crystal  symmetry  theory  remark  result  observed
C16H12N2O8Zn  Fdd2, no. 43  r2SCAN+rVV10  -  compression modulus 24 GPa  -
rutile SnO2  P42/mnm  AM05  -  compression modulus 187 GPa  bulk modulus = 205 GPa
CaGeIrO6  P-31c  r2SCAN and HSE06  -  static dielectric constant ε0 14.8  -
ordered Mg0.5Zn0.5F2  Pnc2, no. 30  r²SCAN  signs depend on the cell's orientation  ionic Pockels coefficient r23 -0.37 pm/V; ionic Pockels coefficient r51 0.34 pm/V; ionic Pockels coefficient r42 -0.11 pm/V; ionic Pockels coefficient r13 0.06 pm/V; ionic Pockels coefficient r33 -0.02 pm/V  -
SrCu2InSn  P4/nmm  r²SCAN  -  computed energy gap 0.00 eV  -
SnP4O12  C2/c  r²SCAN  -  mean net atomic charge of Sn from Bader analysis 2.79 e; mean net atomic charge of P from Bader analysis 3.89 e; mean net atomic charge of O from Bader analysis -1.53 e  -
NiPtAu  I4mm, no. 107  r²SCAN  -  ħω_p (intraband, unscreened) 4.29 eV; lowest principal unscreened plasma frequency 3.54 eV; −ε1/ε2 at 633 nm 0.58; opaque-surface solar absorptance α_sol 29 %; luminous transmittance of a 10 nm thick film 20 %; width of the hyperbolic region 0.00 eV  -
Ba2Pt6ZnP  R-3m, no. 166  r²SCAN  -  mean net atomic charge of Ba from Bader analysis 1.38 e; mean net atomic charge of Pt from Bader analysis -0.55 e; mean net atomic charge of Zn from Bader analysis 0.47 e; mean net atomic charge of P from Bader analysis 0.09 e  -